[PBE+D3(BJ)] LaIn3 (Pm-3m, #221): N(E) within ~0.2 eV of EF = 0.528 states/eV per atom
[HSE06] Mo2S3Se (Pmm2, #25): calculated smallest valence-to-conduction band gap at the same k-point = 1.704 eV
[r2SCAN+rVV10] Tl2MgNiCl6 (P4/mmm, #123): mass per unit volume = 5.09 g cm⁻³, E_hull (compound itself excluded from the hull) = 27 meV/atom, cohesive energy per atom = 3.42 eV/atom
[PBEsol] PtS (platinum(II) sulfide) (P42/mmc, #131): C33 = 326.7 GPa, C44 = 28.35 GPa, Poisson's ratio (Hill) = 0.395, vL (polycrystal) = 4.340 km/s, polycrystalline transverse sound velocity = 1.809 km/s, θD^el = 231.2 K